Simulation summary

Calculations on AgFe2Hf3 (P4/mmm, no. 123) with r²SCAN (remark: metallic, and in good metals electrons carry most of the heat) yield a B/G of 2.34, a longitudinal speed of sound of 4.11 km/s, a shear wave velocity of 2.14 km/s, a vm of 2.40 km/s, a Debye temperature TD of 277 K and an amorphous limit of the lattice thermal conductivity of 0.70 W/m·K. With r2SCAN+rVV10, we obtain for C12H36Cl2MoP4 (I-42m, no. 121) an E_above_hull of 42 meV atom⁻¹, an atomization energy per atom of 3.89 eV/atom and a density of 1.49 g cm⁻³. Calculations on the (101) surface of Zr5Ag (P4/mmm) (12.2 Å film) with r²SCAN yield a D(E) averaged from about 0.2 eV below to about 0.2 eV above EF of 1.057 states/eV per atom. With MACE-MPA-0 (machine-learned potential), we obtain for W2VNb (Fm-3m, no. 225) a wavenumber of the lowest-lying optical phonon at the Brillouin zone centre (negative if imaginary) of 152.0 cm-1.